Computed values

Within DFT-r2SCAN, LiZnMn2S4 [Pc] is found to have a volume of the conventional unit cell (Z = 2) of 328.2 Å³ and a volume per atom of 20.51 Å³. zinc-blende ZnS [F-43m] was studied in Stillinger-Weber (force field), where its volume of the conventional unit cell equals 158.0 Å³ and its number of formula units Z equals 4. Within MACE-MPA-0 (machine-learned potential), CrRh2Te4 [C2/m] is found to have a volume of the conventional unit cell of 322.3 Å³, a number of formula units Z of 2 and a volume per atom of 23.02 Å³. PtSi15O32 [C2/m] was studied in r²SCAN0, where its volume of the conventional unit cell equals 749.8 Å³, its number of atoms in the cell equals 96 and its volume per atom equals 7.810 Å³.